[GGA-PBE] hexagonal CaCo3B2 in No. 191: cell volume V (Z = 1) = 64.86 Å³, volume per atom = 10.81 Å³